{"compound": "Ni2CuIn2", "space_group": "P3m1", "method": "PBEsol+DMFT", "electronic specific-heat coefficient γ [mJ/(mol K²)]": 7.960}
{"compound": "TaCoTe5", "space_group": "Cmcm", "system": "sheet, 1-layer-thick film", "method": "PBEsol+DMFT", "electronic specific-heat coefficient γ [mJ/(mol K²)]": 9.114}
{"compound": "Mo6SnPb", "space_group": "Pm-3", "method": "PBEsol+DMFT", "electronic specific-heat coefficient γ [mJ/(mol K²)]": 12.072}
{"compound": "Hf2NbC3", "space_group": "C2/m", "method": "PBEsol+DMFT", "electronic specific-heat coefficient γ [mJ/(mol K²)]": 3.822}
{"compound": "Ti3In", "space_group": "Fm-3m", "system": "(110) surface, 6.9 Å film", "method": "PBEsol+DMFT", "electronic specific-heat coefficient γ [mJ/(mol K²)]": 49.36}
{"compound": "Pd3Cd2", "space_group": "I4/mmm", "method": "PBEsol+DMFT", "electronic specific-heat coefficient γ [mJ/(mol K²)]": 3.000}
{"compound": "WNi2", "space_group": "Immm", "method": "PBEsol+DMFT", "electronic specific-heat coefficient γ [mJ/(mol K²)]": 4.869}
{"compound": "ordered Sr0.5Ca0.5Co2N2", "space_group": "I422", "method": "PBEsol+DMFT", "electronic specific-heat coefficient γ [mJ/(mol K²)]": 2.770}
{"compound": "LaMo2SiGeC", "space_group": "P4mm", "method": "PBEsol+DMFT", "electronic specific-heat coefficient γ [mJ/(mol K²)]": 7.950}
{"compound": "Zr8Fe3Pt", "space_group": "C222", "method": "PBEsol+DMFT", "electronic specific-heat coefficient γ [mJ/(mol K²)]": 33.49}
{"compound": "A15 V3Al", "method": "PBEsol+DMFT", "electronic specific-heat coefficient γ [mJ/(mol K²)]": 31.904}
{"compound": "NbCo3", "space_group": "I4/mmm", "method": "PBEsol+DMFT", "electronic specific-heat coefficient γ [mJ/(mol K²)]": 27.184}
{"compound": "Ti4CN2", "space_group": "I-4m2", "method": "PBEsol+DMFT", "electronic specific-heat coefficient γ [mJ/(mol K²)]": 15.099}
{"compound": "IrCo2", "space_group": "C2/m", "system": "(001) surface, 5.8 Å film", "method": "PBEsol+DMFT", "electronic specific-heat coefficient γ [mJ/(mol K²)]": 44.10}
{"compound": "Y4RuCo", "space_group": "I422", "method": "PBEsol+DMFT", "electronic specific-heat coefficient γ [mJ/(mol K²)]": 19.836}
{"compound": "TiAl2", "space_group": "Cmmm", "system": "-2% isotropic strain within the (100) plane", "method": "PBEsol+DMFT", "electronic specific-heat coefficient γ [mJ/(mol K²)]": 3.504}
{"compound": "W4Ru3Co", "space_group": "I4/mmm", "system": "lattice fixed to that of Ta4Ru3Co", "method": "PBEsol+DMFT", "electronic specific-heat coefficient γ [mJ/(mol K²)]": 72.816}
{"compound": "Ru5Al3", "space_group": "P-6m2", "method": "PBEsol+DMFT", "electronic specific-heat coefficient γ [mJ/(mol K²)]": 14.720}
{"compound": "RuAl2", "space_group": "I4/mmm", "method": "PBEsol+DMFT", "electronic specific-heat coefficient γ [mJ/(mol K²)]": 0.666}
{"compound": "AuNi3", "space_group": "Pm-3m", "method": "PBEsol+DMFT", "electronic specific-heat coefficient γ [mJ/(mol K²)]": 78.04}
{"compound": "ordered Hf0.5Ti1.5Sn", "space_group": "Amm2", "method": "PBEsol+DMFT", "electronic specific-heat coefficient γ [mJ/(mol K²)]": 1.887}
{"compound": "Y3Co3In", "space_group": "Cmcm", "method": "PBEsol+DMFT", "electronic specific-heat coefficient γ [mJ/(mol K²)]": 27.377}
{"compound": "CrIr5", "space_group": "Cmmm", "system": "lattice fixed to that of CrCu5", "method": "PBEsol+DMFT", "electronic specific-heat coefficient γ [mJ/(mol K²)]": 13.068}
{"compound": "HfFe2Al", "space_group": "Immm", "method": "PBEsol+DMFT", "electronic specific-heat coefficient γ [mJ/(mol K²)]": 25.444}